Computed values

Compound; Space group; Case; Functional; Remark; Result
delta′-niobium(III) nitride; P63/mmc, hexagonal; -; DFT (LDA); -; "N(E) within ~0.2 eV of EF 0.201 states/eV per atom; ⟨vF⟩ 4.885 10⁵ m/s"
orthorhombic CeGa; Cmcm, orthorhombic; -1% (001) biaxial strain; DFT-PBEsol; doubtful; N(E) within ~0.2 eV of EF 3.765 states/eV per atom
hexagonal InYGa; P-62m, hexagonal; -; DFT-HSE06; -; N(E) within ~0.2 eV of EF 0.476 states/eV per atom
trigonal CrGa2S4; P-3m1, trigonal; 2D form, number of layers: 1; DFT-HSE06; -; "N(E) within ~0.2 eV of EF 0.051 states/eV per atom; spin polarization around the Fermi energy -3.03 %; maximum atom-resolved spin moment 3.497 μ_B"